Computed values

| crystal | space group | case | functional | result |
|---|---|---|---|---|
| 3R-tantalum disulphide | - | +1% biaxial strain in the (0001) plane, other dimensions held | rev-vdW-DF2 | density of states within about 0.2 eV of the Fermi energy 0.806 states/eV per atom; average v_F 2.523 10⁵ m/s; total energy per atom referenced to zero strain 2.983 meV atom⁻¹; half-trace of the in-plane stress tensor (compression negative) 2.539 GPa |
| CdZnS2 (cadmium zinc sulfide) | P-4m2 | - | r2SCAN+U, scaled to measurement | photoluminescence (PL) emission energy of divalent manganese from r2SCAN with a Hubbard U correction 2.23 eV |
| ScAuAg | I4mm | +2% uniaxial strain along [110] | HSE | wavenumber of the lowest-lying optical phonon at the Brillouin zone centre (negative if imaginary) 99.05 cm-1 |
| C20H24N4O6 | P-1 | - | r2SCAN+rVV10 shifted to the HSE06 gap | threshold energy for direct absorption of 1 per micrometer 4.63 eV; calculated onset energy in excess of the band gap E_g 0.27 eV; threshold energy for direct absorption of 10 per micrometer 4.87 eV; coefficient of direct absorption for 589 nm light 0.00 per μm; ideal solar cell efficiency for a 0.5 μm thick absorber with direct absorption only 0.0 % |